Computed values

HSE06 hybrid DFT gives LiAgB2Se4 (I-4) (on the lattice of LiAgB2S4) a computed Eg (direct) of 2.827 eV.
r2SCAN meta-GGA predicts that Co2Ni3Rh2 (C2/m) has a (ρλ)_max (worst transport axis) of 10.4 ×10⁻¹⁶ Ω m² and a current spin polarization of 24 %.
r²SCAN+rVV10 shifted to the HSE06 gap predicts that K6BrCl5 (C2/m) has a long-wavelength index of refraction of 1.56, a clamped-ion dielectric permittivity ε(∞) of 2.43, a refractive index at a wavelength of 589 nm of 1.57, a long-wavelength refractive-index anisotropy of 0.000, a birefringence Δn at 589 nm of 0.000 and an Abbe number (νd) of 48.
r2SCAN meta-GGA predicts that the (100) face of L21 Ni2VAl (terminated by 2 Ni, with VAl beneath) has a workfunction of 4.85 eV.
HSE06 hybrid DFT gives MgPb3Se3Te (R3m) a heat of formation of -0.64 eV atom⁻¹.
r²SCAN+rVV10 gives LiH2F3 (Pnma) a C44 of 7.0 GPa, a C55 of 21.2 GPa and a C66 of 19.1 GPa.
r2SCAN meta-GGA predicts that Ca2GaF7 (Pnma) has a Vzz at the Ga nucleus of 1.85 ×10²¹ V/m², a Ga-site field-gradient asymmetry parameter of 0.71, an abs(CQ) for Ga of 7.66 MHz and a highest Ga NQR frequency of 4.14 MHz.
r²SCAN+rVV10 predicts that Rb2LiNbCl6 (C2/m) has an energy above the convex hull of 21 meV per atom, an E_coh of 3.80 eV atom⁻¹ and a D_calc of 3.16 g cm⁻³.
r2SCAN meta-GGA predicts that Ni2VSe4 (C2/m) has a C44 of 45.0 GPa, a C55 of 40.7 GPa, a C66 of 51.2 GPa, a C15 of 0.2 GPa, a C25 of 2.8 GPa and a C35 of 5.3 GPa.
DFT (PBEsol) predicts that K2CoP (Amm2) has a magnetic moment per atom of 0.00 μ_B/atom.
r²SCAN+rVV10 with HSE06 band edges gives the RbLuO2(10-14)/ZnWO4(110) interface a valence band offset Ev(RbLuO2) − Ev(ZnWO4) of 1.70 eV and a conduction band offset Ec(RbLuO2) − Ec(ZnWO4) of 2.52 eV.
r2SCAN meta-GGA predicts that Li3Ag2F4 (P-3m1) has a V/N of 10.2 Å3/atom.
r2SCAN meta-GGA predicts that Ni4Rh3Zn (I4/mmm) has an optical reflectivity R at 450 nm of 67 %, an optical reflectivity R at 550 nm of 71 %, an optical reflectivity R at 633 nm of 73 % and an optical reflectivity R at 650 nm of 73 %.
r2SCAN meta-GGA predicts that Na4ScIn3S8 (R-3m) has an effective mass of holes in the a–b plane of 0.71 m_0 and an effective mass of holes in the c direction of 7.1 m_0.
DFT (PBEsol) predicts that Ca2Pd6Ge3 (P-62m) has a near-Fermi-level density of states (DOS, window half-width ≈ 0.4 eV) of 0.469 states/eV per atom, a Hill shear modulus of 34.62 GPa, a polycrystalline Young's modulus (Hill) of 93.80 GPa, an elastic modulus C11 of 136.2 GPa, an elastic modulus C12 of 79.04 GPa and an elastic modulus C13 of 95.99 GPa.
r2SCAN meta-GGA gives Sc4RhCu2Al (R-3m) an imaginary part of the interband dielectric function at 0.5 eV of 67, an imaginary part of the interband dielectric function at 0.75 eV of 51, an imaginary part of the interband dielectric function at 1 eV of 28, an imaginary part of the interband dielectric function at 1.25 eV of 19, an imaginary part of the interband dielectric function at 1.5 eV of 16 and an imaginary part of the interband dielectric function at 2 eV of 13.